First-principles data

| crystal | space group | method | result |
|---|---|---|---|
| Te₃Se₄ | C2/m | r2SCAN+D3(BJ) | cell volume 419.4 Å³; number of atoms in the cell 14; volume per atom 29.96 Å³ |
| MnFeNi₁₀ | C2/m | HSE06 | conventional cell volume 273.3 Å³; number of formula units Z 2 |
| V₄CrRu | P3m1 | r²SCAN | volume of the conventional unit cell 77.04 Å³; number of atoms in the cell 6 |
| YScB₄ | Pmmm | MACE-MPA-0 (machine-learned potential) | unit cell volume (Z = 1) 65.59 Å³ |
| Mn₂Co₄SnSb | R3̄m | LDA | unit-cell volume (hexagonal axes, 24 atoms) 300.3 Å³ |
| Mg₂PI | R3̄m | LDA | volume of the unit cell (hexagonal axes) 269.2 Å³; number of formula units Z 3; volume per atom 22.44 Å³ |
| KScSe2 | P-3m1 | vdW-DF3-opt1 | unit cell volume (4 atoms) 101.5 Å³ |
| Ga₂In₂As₃Sb | P3m1 | HSE06 | unit cell volume 217.9 Å³; number of formula units Z 1 |